Calculated properties

Within DFT-HSE06, K2ScSbTe4 (P2/m) is found to have a calculated band gap of 1.69 eV.
A disordered solid solution of Sc0.375La0.625VO4 (I41/amd) was studied in DFT-HSE06, where its calculated band gap equals 4.31 eV.
Within DFT-HSE06, copper monotelluride (C2/m) is found to have a calculated band gap of 0.00 eV.
CaMg3H4P4 (P2) was studied in r2SCANh, where its calculated band gap equals 2.52 eV.